DFT results

[PBEsol] Ba₂NiSi₃ (space group Pmm2): density of states within about 0.2 eV of the Fermi level = 0.630 states/eV per atom, shear modulus (Hill average) = 35.75 GPa, Young's modulus (Hill average) = 90.09 GPa, Drude plasma energy (mean over directions) = 3.026 eV, resistivity times mean free path, ρλ (mean over directions) = 19.68 10⁻¹⁶ Ω m², Poisson's ratio (Hill average) = 0.260
[anisotropic Eliashberg theory in r²SCAN] Pd₂CuBe (space group P4/mmm): superconducting temperature by anisotropic Eliashberg theory in r2SCAN, with any correction for spin-orbit coupling = 0.0 K
[r2SCAN] Y4Ni2Ge4Bi (space group C2/m): quadrupole coupling size (Bi) = 679 MHz, highest NQR line (Bi) = 111 MHz
[r²SCAN+rVV10] BiIn2O5 (space group P1): volume = 14 Å³/atom
[r2SCAN] TaNbAsSb (space group Pmm2): lowest optical phonon at the zone centre (negative if imaginary) = 55.04 cm⁻¹
[r²SCAN+rVV10] LiMn₂IO₆ (space group R3): formation energy = -1.5 eV/atom
[PBEsol+DMFT at 600 K with a fixed double counting] TiCrAs (space group P6̄2m), double counting: fixed, kelvin: 600: magnetic ions' share of the states at the poorer edge of the gap by DMFT, taken as 0 if there is no gap or a wide band sets it = 0.00 %
[r²SCAN+U] ZnVSF₅ (space group P1̄): elastic constant (C44) = 3.4 GPa, elastic constant (C55) = 11.4 GPa, elastic constant (C66) = 26.4 GPa, elastic constant (C14) = -2.9 GPa, elastic constant (C15) = -6.1 GPa, elastic constant (C16) = 5.8 GPa
[r²SCAN+rVV10] La₃MoS₆ (space group Pnnm): density = 5.14 g/cm³, energy above competing phases = 66 meV/atom, cohesive energy = 5.78 eV/atom
[HSE06] Cu₂MnGaS₄ (space group I4̄2m): computed band gap = 0.0 eV
[HSE06+D3(BJ)] Sn₃TeSe₅ (space group P3m1): computed band gap = 0.0 eV
[DD-RSH-CAM] Ag₃NSeO₃ (space group R3c), V(N): transition level above valence band (+1/0) = 1.69 eV, transition level below conduction band (+1/0) = 0.89 eV, transition level above valence band (0/-1) = 1.96 eV, transition level below conduction band (0/-1) = 0.62 eV
[r2SCAN] CoGa₃ (space group Cmcm): states at the Fermi level per eV per atom of its element (Co 3d) = 0.30, states at the Fermi level per eV per atom of its element (Ga 4s) = 0.043, states at the Fermi level per eV per atom of its element (Ga 4p) = 0.11
[r2SCAN] L12 YAl3 (space group Pm-3m): bulk modulus = 82 GPa
[r²SCAN+rVV10] PbZrF6 (space group Cmme), (110) surface, 12.5 Å film: surface ionization energy = 8.8 eV
[r²SCAN+rVV10 with HSE06 band edges] MgCd4Te5 (space group R3m), Te vacancy, site 3a at 0 0 0.55 (remark: further charges may be stable): transition level above valence band (+2/0) = 0.76 eV, transition level below conduction band (+2/0) = 1.02 eV, transition level above valence band (0/-2) = 1.57 eV, transition level below conduction band (0/-2) = 0.21 eV